DFT results

Q: What does HISS give for GaInSSe (No. 186) (sheared by +0.75% between the [1-100] and [0001] axes)?
A: The calculated band-gap energy is 2.01 eV.

Q: What does HSE06 give for CoN2H6Cl2 (No. 12)?
A: The calculated band-gap energy is 4.43 eV.

Task: estimate the HSE06 result for LaHO (P4/nmm).
Answer: calculated band-gap energy 3.41 eV

Q: What does HSE06 give for Co2Cr3O12 (Pbcn)?
A: The calculated band-gap energy is 2.22 eV.

Q: What does G0W0 with spin-orbit coupling give for Zn4CdSe4S (No. 44)?
A: The calculated band-gap energy is 2.53 eV.

Q: What does HSE06 give for ZnK2SiTe4 (No. 121)?
A: The calculated band-gap energy is 1.70 eV.

Task: estimate the GW (G0W0@r²SCAN) result for Ti2SrO5 (No. 5).
Answer: calculated band-gap energy 3.97 eV

Task: estimate the HSE06 result for C12H32Au2Cl8N2O6 (No. 2).
Answer: calculated band-gap energy 2.65 eV